DFT results

We ran r²SCAN+rVV10 on BPS3 in P213 and found that its unit-cell volume (20 atoms) is 530.2 Å³.

When ZrHf4S2Se8 in P3m1 is calculated with PBE+D3(BJ), the unit cell volume is 356.2 Å³ and the number of atoms in the cell is 15.

When Mg5S3Te2 in R3m is calculated with PBE, the cell volume (hexagonal axes) is 817.6 Å³, the number of atoms in the cell is 30 and the volume per atom is 27.25 Å³.

When MnP-type PtGe in Pnma is calculated with PBEsol, the volume of the unit cell is 129.4 Å³ and the number of formula units Z is 4.